First-principles data

orthorhombic ZrTiW (Imma)
functional: DFT-PBE
volume of the conventional unit cell: 224.6 Å³
number of formula units Z: 4
volume per atom: 18.72 Å³

tetragonal SiNbN<sub>2</sub> (I4<sub>1</sub>/amd)
functional: PET-OMAD-S (machine-learned potential)
cell volume: 152.4 Å³
number of formula units Z: 4

orpiment (arsenious sulfide)
functional: r2SCAN+rVV10
unit cell volume (20 atoms): 472.2 Å³

CrBr2 (P42/mnm)
functional: SevenNet-0 (machine-learned potential)
volume of the conventional unit cell (Z = 2): 178.4 Å³

CuAu-ordered GaAlAs2 (P-4m2)
functional: PET-OMAD-S (machine-learned potential)
unit cell volume (4 atoms): 91.35 Å³

orthorhombic germanium(II) sulfide (GeS) (Pmma)
functional: r2SCAN+D3(BJ)
conventional cell volume (4 atoms): 104.7 Å³

hexagonal dichromium phosphide (Cr<sub>2</sub>P) (P-62m)
functional: DFT-r2SCAN
unit-cell volume: 118.7 Å³
number of formula units Z: 3

triclinic InSeCl<sub>7</sub> (P1)
functional: MACE-MPA-0+D3(BJ) (machine-learned potential)
unit-cell volume: 544.0 Å³
number of formula units Z: 2

CaPd2Si2 (I4/mmm)
functional: DFT-PBEsol
unit cell volume (10 atoms): 170.7 Å³

CsTlHg2Sb2 (P-3m1)
functional: MACE-MPA-0+D3(BJ) (machine-learned potential)
unit-cell volume: 202.4 Å³
number of atoms in the cell: 6

tetragonal BeCuGe<sub>2</sub>As<sub>4</sub> (I-42m)
functional: DFT-r2SCAN
unit cell volume: 327.6 Å³
number of atoms in the cell: 16

InSe (R3m)
functional: PBE+D3(BJ)
volume of the conventional unit cell (hexagonal axes, 12 atoms): 348.3 Å³
volume per atom: 29.03 Å³